Computed values

CsGeTaS$_{5}$ in P$\bar{1}$, no. 2
functional: r2SCAN+rVV10
elastic constant C$_{24}$: -6.7 GPa
elastic constant C$_{25}$: 1.0 GPa
elastic constant C$_{26}$: -0.9 GPa
elastic constant C$_{34}$: -19.8 GPa
elastic constant C$_{35}$: 0.5 GPa
elastic constant C$_{36}$: -1.7 GPa

silver indium aluminum selenide (AgInAl$_{4}$Se$_{8}$) in C2, no. 5
functional: r2SCAN+rVV10 and r2SCAN
elastic constant C$_{44}$: 30.5 GPa
elastic constant C$_{55}$: 15.7 GPa
elastic constant C$_{66}$: 31.4 GPa
elastic constant C$_{15}$: 1.2 GPa
elastic constant C$_{25}$: 0.2 GPa
elastic constant C$_{35}$: -1.0 GPa